Computed values

With r2SCAN+rVV10, we obtain for C8H6Br2Cu2N4 in P21/c a closest C–H contact distance of 1.08 Å, a closest C–N contact distance of 1.33 Å, a dNN(C–C) of 1.38 Å, a closest Cu–N contact distance of 1.93 Å and a closest Cu–Br contact distance of 2.44 Å.